Task: estimate the HSE06 + SOC result for ZrPdSi (Pnma).
Answer: undoped thermopower at room temperature with ∇T along c -24 uV/K, undoped thermopower at 600 K with ∇T along c -23 uV/K and undoped thermopower at 900 K with ∇T along c -30 uV/K